[DFT-PBEsol] TaCrN (space group P31m), S substituting for N (site 2 of 2), 1 in 9: DOS near E_F (about ±0.4 eV) = 0.696 states/eV per atom
[DFT (r2SCAN)] La2Zn3Al6 (space group P31m), Lu substituting for La, 1 in 6: DOS near E_F (about ±0.4 eV) = 0.261 states/eV per atom
[HSEsol+SOC] TaCo (space group Pmma), on the lattice of TaIr: DOS near E_F (about ±0.4 eV) = 0.729 states/eV per atom
[DFT-PBEsol] Cu2 S3 Se1 Sn1 Zn1 (space group No. 8): DOS near E_F (about ±0.4 eV) = 0.170 states/eV per atom, shear modulus (VRH average) = 28.71 GPa, aggregate Young's modulus Y (VRH) = 76.52 GPa, maximum phonon frequency at Γ (simulation cell) = 309.7 cm⁻¹, formation energy referenced to the P-42m phases of Cu2ZnSnS4 and Cu2ZnSnSe4 = 4.808 meV per atom, Hill-averaged Poisson ratio = 0.333
[BLYP] Cr1 Fe4 Rh1 (space group No. 216), neutral V_Rh center, 24-atom cell (remark: doubtful): DOS near E_F (about ±0.4 eV) = 1.055 states/eV per atom, spin polarization around the Fermi energy = -6.52 %, net spin magnetic moment per cell = 23.29 μB, highest spin moment of any atom = 3.014 μB
[hybrid DFT (HSE06)] Cd1 La2 O2 (space group No. 69): DOS near E_F (about ±0.4 eV) = 0.426 states/eV per atom
[r2SCAN+rVV10] Mo1 N2 Ti1 V2 (space group No. 44): DOS near E_F (about ±0.4 eV) = 0.619 states/eV per atom
[WC] MoSi2-type Ti2Pd (space group No. 139), La_Ti center, 1 in 18: DOS near E_F (about ±0.4 eV) = 0.864 states/eV per atom
[DFT (LDA)] Ag3AsO4 (space group P-43n), +2% biaxial strain in the (001) plane: DOS near E_F (about ±0.4 eV) = 0.317 states/eV per atom
[hybrid DFT (HSE06)] Cd3AlB8 (space group P6/mmm): DOS near E_F (about ±0.4 eV) = 0.154 states/eV per atom
[DFT (r2SCAN)] C1 Mo1 N1 Ru1 W2 (space group No. 44): DOS near E_F (about ±0.4 eV) = 0.557 states/eV per atom, maximum phonon frequency at Γ (simulation cell) = 748.7 cm⁻¹, formation energy referenced to the Imm2 phases of Mo3RuCN and W3RuCN = 4.633 meV per atom
[r2SCAN+SOC] C6 Ge5 W1 (space group No. 21), at 3 GPa: DOS near E_F (about ±0.4 eV) = 0.305 states/eV per atom